DFT results

With r²SCAN, we obtain for monoclinic intermetallic Ni2OsIr2 in C2/m, no. 12 a total magnetic moment of 0.00 μB per formula unit.
With PBEsol, we obtain for MoFe2Si in I4/mmm (remark: another spin order may be lower) a total magnetic moment of 1.76 μB/formula unit.
Calculations on tetragonal KAl(CN2)2 in P-4n2, no. 118 with r²SCAN yield a net magnetisation per formula unit of 0.00 μ_B.
With r2SCAN+rVV10, we obtain for orthorhombic intermetallic Ba3Ga4 in Immm, no. 71 (remark: the magnetic order is undecided) a magnetic moment of 0.30 μB/formula unit.
With r2SCAN+rVV10, we obtain for monoclinic MgSi8As10 in C2/m, no. 12 a net magnetic moment of 0.00 μB per formula unit.
With r2SCAN+rVV10, we obtain for rhombohedral cesium silver telluride Cs3AgTe2 in R-3c, no. 167 a total spin moment per formula unit of 0.00 μB.
Calculations on tetragonal intermetallic MnPtAu2 in P4/mmm, no. 123 with HSE06 (remark: not the ground state) yield a magnetic moment per formula unit of 4.92 μB.
Calculations on BaB3C2N in C2 with SCAN yield a net moment of 0.00 μB/formula unit.
Calculations on Bi14Mg3Ni5As2O48 in Cmmm with r2SCAN+U (remark: the magnetic order is undecided) yield a total magnetic moment of 2.00 μB/formula unit.
Calculations on orthorhombic intermetallic CuCo6Pd in Amm2, no. 38 with PBEsol (remark: another spin order may be lower) yield a net moment per formula unit of 10.57 μB.
With rev-vdW-DF2, we obtain for orthorhombic terbium manganese oxide TbMnO3 in Pnma, no. 62 (remark: in its own antiferromagnetic order; 4f moments left out) a net moment of 0.00 μB/formula unit.
Calculations on triclinic Na2As2SeS3 in P1, no. 1 with r2SCAN+rVV10 yield a total spin moment per formula unit of 0.00 μB.
Calculations on tetragonal intermetallic NdCuIn3 in I4mm, no. 107 with HSE06 (remark: another spin order may be lower) yield a magnetic moment per formula unit of 3.12 μB.
Calculations on B2 RuGa in Pm-3m with r²SCAN yield a total spin moment per formula unit of 0.00 μB.
With N12-SX, we obtain for trigonal potassium nickel rhodium chloride KNiRhCl6 in P-31c, no. 163 (remark: another spin order may be lower) a total magnetic moment per formula unit of 2.00 μB.
Calculations on MoReSi2 in P4mm with r²SCAN yield a total magnetic moment per formula unit of 0.00 μB.
With PBEsol, we obtain for CoNiAgCu in Pmm2 (remark: another spin order may be lower) a total magnetic moment of 2.00 μB per formula unit.
With PBEsol, we obtain for CsMnSe2 in I-4m2 a magnetic moment of 4.0 μB per formula unit.
With r2SCAN+rVV10, we obtain for tetragonal barium manganese silicide BaMnSi in P4/nmm, no. 129 a magnetic moment of 0.00 μB per formula unit.
With r2SCAN+U, we obtain for YCuO3 in Pnma a total magnetic moment per formula unit of 0.00 μB.
Calculations on allabogdanite (Fe2P) in Pnma with r²SCAN yield a total magnetic moment per formula unit of 3.1 μB.
Calculations on tetragonal intermetallic Fe4RhCo3 in P4/mmm, no. 123 with optB86b-vdW yield a total spin moment of 17.26 μB per formula unit.
Calculations on orthorhombic intermetallic Ni3Pt4In in Pmmm, no. 47 with OFR2 (remark: another spin order may be lower) yield a total spin moment per formula unit of 3.06 μB.
With r²SCAN, we obtain for monoclinic intermetallic NiPt in P2/m, no. 10 a magnetic moment of 0.00 μB per formula unit.